{"formula": "BiLuO4", "sg": "P2_1/c", "xc": "r2SCAN meta-GGA", "hole mass along the b-axis [mₑ]": 1.9, "effective mass of holes at 6° to the ab-plane normal [mₑ]": 9.1, "effective mass of holes at 6° to the a-axis [mₑ]": 17}
{"formula": "BHfInTi2", "sg": "P4/mmm", "xc": "BEEF-vdW", "lowest zone-centre optic mode frequency (negative when imaginary) [cm-1]": 106.2}
{"formula": "Ba3ClO2", "sg": "P-3m1", "xc": "r2SCAN meta-GGA", "room-temperature resistivity [μΩ cm]": 61.4}
{"formula": "GaOPSr", "sg": "P6_3mc", "case": "holes", "xc": "r2SCAN + spin-orbit coupling", "maximum PF/τ at 300 K with a Seebeck coefficient of at least 100 μV/K in magnitude [×10¹⁰ W/(m K² s)]": 10}
{"formula": "C4H12I5N", "sg": "C2/c", "xc": "r2SCAN+rVV10 shifted to the HSE06 gap", "static index of refraction (electronic only)": 2.51, "ε_inf": 6.31, "n(589 nm)": 4.72, "optical anisotropy Δn in the long-wavelength limit": 1.138, "birefringence at 589 nm": 3.925, "direct absorption edge (α = 1 μm⁻¹) [eV]": 1.95}
{"formula": "Ce2FePt3Si4", "sg": "P-4m2", "xc": "r2SCAN meta-GGA", "magnitude of ms(Ce) with SOC [μ_B]": 0.81, "magnitude of ms(Fe) with SOC [μ_B]": 2.52}
{"formula": "Pd4Zn3Zr", "sg": "R-3m", "xc": "r2SCAN meta-GGA", "plasma frequency ωp [eV]": 5.23, "square root of the mean-square Fermi velocity [×10⁵ m/s]": 6.21, "λ × ρ0 [×10⁻¹⁶ Ω m²]": 11.3, "lowest free-carrier plasma energy [eV]": 4.58, "max. plasma freq. [eV]": 5.53, "product of bulk resistivity and mean free path (ρ0λ) along the optimal axis [×10⁻¹⁶ Ω m²]": 10.3}
{"formula": "gallium(II) selenide (GaSe)", "sg": "C2/m", "case": "at T = 600 K", "xc": "r2SCAN+rVV10", "lattice thermal conductivity along the a axis within a single 100 nm grain [W m-1 K-1]": 0.89, "lattice thermal conductivity along the b axis within a single 100 nm grain [W m-1 K-1]": 5.0, "single-grain lattice thermal conductivity κl (c axis, 100 nm grain) [W m-1 K-1]": 1.2}